First-principles data

β-AgK2F4 by r²SCAN → volume of the unit cell 249.1 Å³, number of atoms in the cell 14
hexagonal Sn2KAsBr2 (No. 187) by r²SCAN → unit cell volume 187.1 Å³, number of atoms in the cell 6, volume per atom 31.18 Å³
MoNi5Pt6 (Cmmm) by r²SCAN → volume of the unit cell (24 atoms) 322.3 Å³
trigonal Cu3TmI3Br3 (No. 162) by r²SCAN → unit cell volume (Z = 2) 620.8 Å³, volume per atom 31.04 Å³
VCr4Mn5 (P4/mmm) by r²SCAN → unit cell volume 140.1 Å³, number of atoms in the cell 10, volume per atom 14.01 Å³
Ga3P2As (Imm2) by PET-OMat-S (machine-learned potential) → cell volume (12 atoms) 261.4 Å³
tetragonal intermetallic Mn5Mo2 (No. 139) by r²SCAN (remark: doubtful) → volume of the unit cell (Z = 2) 203.9 Å³
RbHfBr3 (P63/mmc) by SevenNet-0 (machine-learned potential) → volume of the unit cell 325.8 Å³, number of atoms in the cell 10
tetragonal silver thallium telluride AgTlTe2 (No. 119) by r²SCAN → unit-cell volume 239.7 Å³, number of formula units Z 2
KAg5Cd7 (Imm2) by r²SCAN → cell volume (Z = 2) 551.5 Å³, volume per atom 21.21 Å³
Ti2IrCo2PtAl2 (P-4m2) by GGA-PBEsol → unit cell volume 107.0 Å³, number of atoms in the cell 8, volume per atom 13.38 Å³
RbAsS2 (Cc) by r²SCAN → unit cell volume 517.0 Å³, number of atoms in the cell 16, volume per atom 32.31 Å³
orthorhombic RhOF (No. 59) by r2SCAN+D4 → volume of the conventional unit cell 68.82 Å³, number of formula units Z 2
La5Zn2O2 (Ima2) by r2SCAN+rVV10 → unit cell volume 935.3 Å³, number of atoms in the cell 36
Cr4ZnSiC2 (P-6m2) by GGA-PBEsol → volume of the conventional unit cell 83.83 Å³, number of formula units Z 1
gamma-BeLi2SiO4 by r²SCAN → cell volume (Z = 4) 287.7 Å³